Crystal	Symmetry	System	Theory	Result
monoclinic double perovskite Lu₂NiMnO₆	-	temperature: 300 K	r2SCAN+U	cubic anharmonicity of the forces at classical thermal amplitudes as a percentage of the harmonic term 14; 100 × τ_4ph⁻¹/τ_total⁻¹ for heat-carrying modes 9; percentage of lattice thermal conductivity from wave-like tunnelling 6
SnNbMoO₆	P4₂nm	temperature: 600 K	r2SCAN+U	cubic anharmonicity of the forces at classical thermal amplitudes as a percentage of the harmonic term 21; 100 × τ_4ph⁻¹/τ_total⁻¹ for heat-carrying modes 8; percentage of lattice thermal conductivity from wave-like tunnelling 9
MgGaF5	P212121	at 600 K	DFT-r2SCAN	cubic anharmonicity of the forces at classical thermal amplitudes as a percentage of the harmonic term 26; 100 × τ_4ph⁻¹/τ_total⁻¹ for heat-carrying modes 13; percentage of lattice thermal conductivity from wave-like tunnelling 36
NiMnS4	C2/m	at 300 K	r2SCAN+rVV10	cubic anharmonicity of the forces at classical thermal amplitudes as a percentage of the harmonic term 17; 100 × τ_4ph⁻¹/τ_total⁻¹ for heat-carrying modes 6; percentage of lattice thermal conductivity from wave-like tunnelling 0.00
Y₄Zr₃O₁₂	P1	temperature: 600 K	DFT-r2SCAN	cubic anharmonicity of the forces at classical thermal amplitudes as a percentage of the harmonic term 19; 100 × τ_4ph⁻¹/τ_total⁻¹ for heat-carrying modes 21; percentage of lattice thermal conductivity from wave-like tunnelling 47
ScAlWO₆	P-31c	temperature: 600 K	DFT-r2SCAN	cubic anharmonicity of the forces at classical thermal amplitudes as a percentage of the harmonic term 19; 100 × τ_4ph⁻¹/τ_total⁻¹ for heat-carrying modes 7; percentage of lattice thermal conductivity from wave-like tunnelling 22
Gd₂CF₂	P-3m1	temperature: 300 K	DFT-r2SCAN	cubic anharmonicity of the forces at classical thermal amplitudes as a percentage of the harmonic term 16; 100 × τ_4ph⁻¹/τ_total⁻¹ for heat-carrying modes 6; percentage of lattice thermal conductivity from wave-like tunnelling 4
Ba₂Ni(BO₃)₂	C2/m	temperature: 600 K	r2SCAN+U	cubic anharmonicity of the forces at classical thermal amplitudes as a percentage of the harmonic term 21; 100 × τ_4ph⁻¹/τ_total⁻¹ for heat-carrying modes 28; percentage of lattice thermal conductivity from wave-like tunnelling 27
cubic spinel Zn2GeO4	Fd-3m	at 300 K	DFT-r2SCAN	cubic anharmonicity of the forces at classical thermal amplitudes as a percentage of the harmonic term 16; 100 × τ_4ph⁻¹/τ_total⁻¹ for heat-carrying modes 8; percentage of lattice thermal conductivity from wave-like tunnelling 5
KScH₂As₂O₈	C2/c	temperature: 300 K	DFT-r2SCAN	cubic anharmonicity of the forces at classical thermal amplitudes as a percentage of the harmonic term 17
RhAsSe	P2₁3	temperature: 300 K	DFT-r2SCAN	cubic anharmonicity of the forces at classical thermal amplitudes as a percentage of the harmonic term 11; 100 × τ_4ph⁻¹/τ_total⁻¹ for heat-carrying modes 5; percentage of lattice thermal conductivity from wave-like tunnelling 1
KCdAs	P4/nmm	temperature: 300 K	r2SCAN+rVV10	cubic anharmonicity of the forces at classical thermal amplitudes as a percentage of the harmonic term 24; 100 × τ_4ph⁻¹/τ_total⁻¹ for heat-carrying modes 7; percentage of lattice thermal conductivity from wave-like tunnelling 4
γ′-V₂O₅	Pnma	temperature: 300 K	DFT-r2SCAN	cubic anharmonicity of the forces at classical thermal amplitudes as a percentage of the harmonic term 16; 100 × τ_4ph⁻¹/τ_total⁻¹ for heat-carrying modes 19; percentage of lattice thermal conductivity from wave-like tunnelling 27
K2B2S7	C2/c	at 600 K	DFT-r2SCAN	cubic anharmonicity of the forces at classical thermal amplitudes as a percentage of the harmonic term 23; 100 × τ_4ph⁻¹/τ_total⁻¹ for heat-carrying modes 22; percentage of lattice thermal conductivity from wave-like tunnelling 37
KSrVO₄	P2₁2₁2₁	temperature: 600 K	DFT-r2SCAN	cubic anharmonicity of the forces at classical thermal amplitudes as a percentage of the harmonic term 22; percentage of lattice thermal conductivity from wave-like tunnelling 52
PtSnSe₄	P2/m	temperature: 300 K	r2SCAN+rVV10	cubic anharmonicity of the forces at classical thermal amplitudes as a percentage of the harmonic term 15; 100 × τ_4ph⁻¹/τ_total⁻¹ for heat-carrying modes 4; percentage of lattice thermal conductivity from wave-like tunnelling 0.00
MgGa₂TeSe₃	P1	temperature: 300 K	r2SCAN+rVV10	cubic anharmonicity of the forces at classical thermal amplitudes as a percentage of the harmonic term 19; 100 × τ_4ph⁻¹/τ_total⁻¹ for heat-carrying modes 7; percentage of lattice thermal conductivity from wave-like tunnelling 1
NaHoS₂	R-3m	temperature: 600 K	DFT-r2SCAN	cubic anharmonicity of the forces at classical thermal amplitudes as a percentage of the harmonic term 28; 100 × τ_4ph⁻¹/τ_total⁻¹ for heat-carrying modes 16; percentage of lattice thermal conductivity from wave-like tunnelling 6
Zn₂SiO₅	Imm2	temperature: 600 K	DFT-r2SCAN	cubic anharmonicity of the forces at classical thermal amplitudes as a percentage of the harmonic term 22; 100 × τ_4ph⁻¹/τ_total⁻¹ for heat-carrying modes 29; percentage of lattice thermal conductivity from wave-like tunnelling 14
Li2SrTa2O7	Cmcm	at 300 K	DFT-r2SCAN	cubic anharmonicity of the forces at classical thermal amplitudes as a percentage of the harmonic term 15; 100 × τ_4ph⁻¹/τ_total⁻¹ for heat-carrying modes 13; percentage of lattice thermal conductivity from wave-like tunnelling 19
AgCr₂S₄	Fd-3m	temperature: 600 K	DFT-r2SCAN	cubic anharmonicity of the forces at classical thermal amplitudes as a percentage of the harmonic term 28; 100 × τ_4ph⁻¹/τ_total⁻¹ for heat-carrying modes 16; percentage of lattice thermal conductivity from wave-like tunnelling 9
CaMg₃O₄	Cmmm	temperature: 300 K	DFT-r2SCAN	cubic anharmonicity of the forces at classical thermal amplitudes as a percentage of the harmonic term 13; 100 × τ_4ph⁻¹/τ_total⁻¹ for heat-carrying modes 13; percentage of lattice thermal conductivity from wave-like tunnelling 4
TlGdSe₂	R-3m	temperature: 300 K	r2SCAN+rVV10	cubic anharmonicity of the forces at classical thermal amplitudes as a percentage of the harmonic term 21; 100 × τ_4ph⁻¹/τ_total⁻¹ for heat-carrying modes 19; percentage of lattice thermal conductivity from wave-like tunnelling 4
BaCuSi2P3	P21/m	at 600 K	DFT-r2SCAN	cubic anharmonicity of the forces at classical thermal amplitudes as a percentage of the harmonic term 27; 100 × τ_4ph⁻¹/τ_total⁻¹ for heat-carrying modes 25; percentage of lattice thermal conductivity from wave-like tunnelling 17